According to DFT-HSE06, a nearest-neighbor Al_Y–H_i pair in cubic Y2O3 (space group Ia-3) has a complex binding energy for Al_Y^• + H_i^• → (Al_Y–H_i)^•• (> 0 is attractive) of 0.38 eV, a complex binding energy for Al_Y^× + H_i^• → (Al_Y–H_i)^• (> 0 is attractive) of 0.60 eV and a complex binding energy for Al_Y^× + H_i′ → (Al_Y–H_i)′ (> 0 is attractive) of -0.09 eV.

At the PBE0 level, Mg on Sc's site next to Mg on Sc's site in cubic Sc2O3 (space group Ia-3) (remark: the host may rearrange around Mg_Sc–Mg_Sc(+1); the host may rearrange around Mg_Sc(+1)) shows a complex binding energy for Mg_Sc^× + Mg_Sc^• → (Mg_Sc–Mg_Sc)^• (> 0 is attractive) of 1.16 eV.

According to PBE0, a nearest-neighbor Al_Zr–Sc_Zr pair in monoclinic ZrO2 has a complex binding energy for Al_Zr′ + Sc_Zr′ → (Al_Zr–Sc_Zr)′′ (> 0 is attractive) of -0.08 eV.

At the DFT-HSE06 level, a nearest-neighbor In_Si–Cr_i pair in c-Si shows a complex binding energy for In_Si^× + Cr_i^• → (In_Si–Cr_i)^• (> 0 is attractive) of 0.75 eV and a complex binding energy for In_Si′ + Cr_i^• → (In_Si–Cr_i)^× (> 0 is attractive) of 0.55 eV.

At the DFT-HSE06 level, Ga on Hf's site next to Sr on Hf's site in HfZrO4 (space group Pc) (an ordered alloy) (remark: the host may rearrange around Ga_Hf–Sr_Hf(0)) shows a complex binding energy for Ga_Hf^× + Sr_Hf^× → (Ga_Hf–Sr_Hf)^× (> 0 is attractive) of 1.19 eV.

At the DFT-HSE06 level, a nearest-neighbor Sn_Ga–V_In pair in Ga1 In1 O4 Zn1 (space group P2/m) (ordered arrangement of the alloy atoms) (remark: Sn_Ga–v_In(+2) can rearrange into a lower defect; the host may rearrange around Sn_Ga–v_In(+2); a lower state of Sn_Ga–v_In(+2) may be missing; Sn_Ga–v_In can rearrange into a lower defect; the host may rearrange around v_In(0)) shows a complex binding energy for Sn_Ga^• + V_In^× + h⁺ → (Sn_Ga–V_In)^•• (> 0 is attractive) of 0.79 eV.

According to DFT-HSE06, a nearest-neighbor Hf_Si–Mg_Si pair in quartz (SiO2) (space group P3_221) (remark: the host may rearrange around Hf_Si–Mg_Si(0); the host may rearrange around Mg_Si(0)) has a complex binding energy for neutral pair from neutral constituents (> 0 is attractive) of 1.98 eV.

At the PBE0 level, a nearest-neighbor O_N–V_N pair in wurtzite AlN (remark: O_N–v_N(+4) may not be converged) shows a complex binding energy for O_N^• + V_N^••• → (O_N–V_N)^•••• (> 0 is attractive) of -1.35 eV.

According to DFT-HSE06, O on F's site next to Y on Ca's site in CaF2 (space group Fm-3m) (remark: the host may rearrange around O_F–Y_Ca(+2); the host may rearrange around O_F(+2)) has a complex binding energy for Fermi level at the host's own trapped hole's level (> 0 is attractive) of -0.92 eV.

According to PBE0, Cl on O's site next to Si on Al's site in α-Al2O3 (space group R-3c) has a complex binding energy for Cl_O^• + Si_Al^• → (Cl_O–Si_Al)^•• (> 0 is attractive) of -0.44 eV and a complex binding energy for Cl_O^• + Si_Al′ → (Cl_O–Si_Al)^× (> 0 is attractive) of 1.48 eV.

At the DFT-r2SCAN level, a nearest-neighbor B_N–Mg_B pair in hexagonal BN shows a complex binding energy for B_N^× + Mg_B^• → (B_N–Mg_B)^• (> 0 is attractive) of 4.85 eV, a complex binding energy for B_N^× + Mg_B^× → (B_N–Mg_B)^× (> 0 is attractive) of 3.32 eV and a complex binding energy for B_N^× + Mg_B′ → (B_N–Mg_B)′ (> 0 is attractive) of 2.40 eV.

At the DFT-HSE06 level, a nearest-neighbor N_Te–P_Te pair in zinc-blende ZnTe shows a complex binding energy for Fermi level in the middle of the gap (> 0 is attractive) of -0.42 eV, a complex binding energy for Fermi level at the conduction band minimum (> 0 is attractive) of -0.42 eV and a complex binding energy for neutral pair from neutral constituents (> 0 is attractive) of 0.20 eV.